Computed values

MnP-type IrSi (Pnma) by r2SCAN → density 12.95 g/cm³, energy above competing phases -29 meV/atom, cohesive energy 6.61 eV/atom, states at Fermi level 0.36 per eV per atom; vs measured: density 13.065 g/cm³ (X-ray)
MoAlGe (P3112) by r2SCAN → density 7.23 g/cm³, energy above competing phases -12 meV/atom, states at Fermi level 0.66 per eV per atom
Fe7Ni3 (C2/m) by r2SCAN → density 8.17 g/cm³, energy above competing phases 39 meV/atom, cohesive energy 4.70 eV/atom, states at Fermi level 0.68 per eV per atom
Si0.59B0.3Ca0.06Ba0.05OxNy glass (N/(N+O) = 0.08) by r2SCAN+rVV10 (remark: a learned potential made the glass) → density 2.553 g/cm³, Young's modulus 59.872 GPa, mean coordination of the cations 4.027, mean bond length 1.781 Å, formation energy -2.723 eV/atom
Ag2HgO2 (P43212) by r2SCAN → density 9.19 g/cm³, energy above competing phases -19 meV/atom, cohesive energy 2.65 eV/atom
NdPtGa3 (I-4m2) by r2SCAN+rVV10 → density 9.74 g/cm³, energy above competing phases 76 meV/atom, states at Fermi level 0.38 per eV per atom
AuBi2 (I4/mmm) by optB86b-vdW → density 13.05 g/cm³, states at Fermi level 0.55 per eV per atom
Sc3WN5 (R-3m) by r2SCAN → density 5.67 g/cm³, cohesive energy 6.44 eV/atom
HoTiSi (P4/nmm) by r2SCAN → density 6.57 g/cm³, energy above competing phases -36 meV/atom, states at Fermi level 0.41 per eV per atom
half-Heusler MnPtSn (F-43m) by r2SCAN → density 10.25 g/cm³, energy above competing phases -17 meV/atom, cohesive energy 4.61 eV/atom, states at Fermi level 0.56 per eV per atom
Zr3BN (R-3) by r2SCAN → density 6.297 g/cm³, mean distance to the nearest neighbour 2.301 Å, lattice constant a 5.791 Å, lattice constant c 16.26 Å, mean distance from the B site to its 6 nearest neighbours 2.394 Å
Ba3ScSb3 (Cmce) by r2SCAN+rVV10 → density 4.82 g/cm³, energy above competing phases 6 meV/atom, cohesive energy 4.00 eV/atom
Ge7S39Te54 glass by r2SCAN+rVV10 → density 4.516 g/cm³, Young's modulus 17.392 GPa, mean coordination 2.277, mean bond length 2.530 Å
Ta7Se2S (C2/m) by r2SCAN+rVV10 → density 13.51 g/cm³, cohesive energy 7.19 eV/atom, states at Fermi level 0.399 per eV per atom
NbMoZn4Ga2 (P4/mmm) by r2SCAN → density 8.36 g/cm³, cohesive energy 3.13 eV/atom, states at Fermi level 0.359 per eV per atom
CrPd3Au (C2/c) by r2SCAN → density 12.3 g/cm³
W2ReC3 (P63/mmc) by r2SCAN → density 15.90 g/cm³, energy above competing phases 113 meV/atom, cohesive energy 7.75 eV/atom, states at Fermi level 0.18 per eV per atom
ordered In0.125Ga0.625Al0.25N (I-4m2) by r2SCAN+rVV10 → density 5.65 g/cm³, energy above competing phases 49 meV/atom, cohesive energy 4.81 eV/atom
Mg3V2O5 (R-3m) by r2SCAN+U → density 4.41 g/cm³, energy above competing phases -1 meV/atom
Ge8Se26Te66 glass by r2SCAN+rVV10 (remark: a learned potential made the glass) → density 5.336 g/cm³, Young's modulus 17.811 GPa, mean coordination 2.310, mean bond length 2.669 Å, formation energy 0.053 eV/atom
NiSc3AlS7 (P63) by r2SCAN → density 3.06 g/cm³, energy above competing phases 40 meV/atom, cohesive energy 5.09 eV/atom
Pb3SiGe4 (Pmm2) by r2SCAN → density 6.762 g/cm³, mean distance to the nearest neighbour 2.561 Å, lattice constant a 4.213 Å, lattice constant b 8.711 Å, lattice constant c 6.292 Å, mean distance from Ge to its 4 nearest neighbours 2.594 Å
Cu2Ti5O11 (P-1) by r2SCAN+U → density 3.87 g/cm³, energy above competing phases 69 meV/atom
amorphous Ta52Hf48 oxide by r2SCAN+rVV10 (remark: a learned potential made the glass) → density 8.47 g/cm³